DFT-r2SCAN run on Tb2Tl [Pmmn] finished: C44 = 30.5 GPa, C55 = 16.6 GPa, C66 = 36.5 GPa
r²SCAN+U and HSE06 run on ZnNi2WO6 [R3] finished: C11 = 244 GPa, C12 = 102 GPa, C13 = 63.3 GPa, C33 = 190 GPa, C44 = 36.6 GPa, C14 = 19.9 GPa
DFT-r2SCAN run on La4Pd3Sn [Pmm2] finished: C11 = 85.6 GPa, C12 = 53.0 GPa, C13 = 55.1 GPa, C22 = 83.2 GPa, C23 = 58.4 GPa, C33 = 87.8 GPa
r²SCAN+rVV10 run on Sn2AsTe [No. 164] finished: C11 = 82.6 GPa, C12 = 43.8 GPa, C13 = 42.0 GPa, C33 = 84.2 GPa, C44 = 14.9 GPa, C14 = -3.7 GPa
DFT-r2SCAN run on Y3InS6 [No. 58] finished: C44 = 41.3 GPa, C55 = 40.0 GPa, C66 = 39.0 GPa
r²SCAN+U run on orthorhombic praseodymium orthochromite finished: C44 = 98.5 GPa, C55 = 116 GPa, C66 = 103 GPa
DFT-r2SCAN run on Sr2CuAgP2 [P-6m2] finished: C11 = 149 GPa, C12 = 48.5 GPa, C13 = 31.2 GPa, C33 = 94.9 GPa, C44 = 38.3 GPa
DFT-r2SCAN run on Sr5O(AsO4)3 [No. 176] finished: C11 = 114 GPa, C12 = 44.6 GPa, C13 = 51.9 GPa, C33 = 150 GPa, C44 = 30.1 GPa
DFT-r2SCAN run on YZrZn4 [No. 47] finished: C11 = 116 GPa, C12 = 60.5 GPa, C13 = 65.6 GPa, C22 = 196 GPa, C23 = 46.7 GPa, C33 = 185 GPa
DFT-r2SCAN run on La2Au4SnBi [No. 164] finished: C11 = 115 GPa, C12 = 84.2 GPa, C13 = 61.9 GPa, C33 = 95.9 GPa, C44 = 30.5 GPa, C14 = -2.3 GPa
DFT-r2SCAN run on Y3As2Se [Immm] finished: C11 = 154 GPa, C12 = 25.3 GPa, C13 = 67.9 GPa, C22 = 202 GPa, C23 = 25.3 GPa, C33 = 151 GPa
r²SCAN+rVV10 run on C15H22AlNO [P-1] finished: C24 = 0.1 GPa, C25 = 0.0 GPa, C26 = 1.2 GPa, C34 = -2.4 GPa, C35 = -0.1 GPa, C36 = 1.5 GPa